Computed values

- Y7Co2Te2 [Imm2], S substituting for Te (8-fold site), 1 in 6: PBEsol ΔE_sub -0.73 eV
- lutetium molybdenum oxide LuMoO4 [C2/c]: r²SCAN+U electron DOS mass mde 1.3 m₀, effective density of states at the conduction band edge at 300 K 3.8e+19 per cm³, separation between the lowest conduction band and the next one of the same spin 0.59 eV, effective hole mass 7.8 m₀, m*_DOS,h 11 m₀, effective density of states in the valence band at 300 K 9e+20 per cm³
- Y3IrO [Cmcm]: r2SCAN resistivity × MFP, worst axis 72.4 ×10⁻¹⁶ Ω m²
- Ti-Ta-Cu compound Ti5Ta4Cu [P4/mmm]: PBEsol calculated band-gap energy 0.00 eV
- Immm CsS (101) covered by F-43m ZnTe (110): r²SCAN+rVV10 with HSE06 band edges valence band offset of the film with respect to the substrate -0.0618 eV, conduction band offset of the film with respect to the substrate -0.731 eV
- C16H32CoN2O16P4 [P-1]: r²SCAN+rVV10 average QTAIM charge of N -1.19 e, average QTAIM charge of H 0.28 e, average QTAIM charge of Co 1.49 e, average QTAIM charge of C 0.02 e, average QTAIM charge of P 3.86 e, average QTAIM charge of O -1.49 e
- B1 magnesium monoxide, native oxygen interstitial, at the allowed chemical potentials that minimize its formation energy: r²SCAN with HSE06 band edges (remark: further charges may be stable) defect formation energy at mid-gap 3.76 eV
- Ca2MgP2 [Cmc21]: r2SCAN highest infrared-active longitudinal optical mode frequency 407 1/cm